## trigonal YMoSe3 [P3m1]
PBE+D3(BJ) results
remark: another spin order may be lower
total magnetic moment per formula unit: 1.21 μB

## tetragonal U2PtC2 [I4/mmm]
HISS results
net moment: 3.90 μB per formula unit

## hexagonal RbLuO2 [P6_3/mmc]
DFT-r2SCAN results
net moment: 0.00 μB per formula unit

## hexagonal W3TcC4 [P-6m2]
DFT-r2SCAN results
net moment per formula unit: 0.00 μB